Simulation summary

Task: estimate the HSE result for V9Ti2Re (Cmmm) (+1% biaxial strain in the (010) plane).
Answer: density of electronic states g(E) within roughly 0.4 eV on either side of the Fermi level 1.018 states/eV per atom, strain energy per atom 2.238 meV/atom and mean in-plane stress (negative in compression) 2.118 GPa

Q: What does GGA-PBEsol give for YAu₄Zn₃ (R3̄m)?
A: The density of electronic states g(E) within roughly 0.4 eV on either side of the Fermi level is 0.361 states/eV per atom.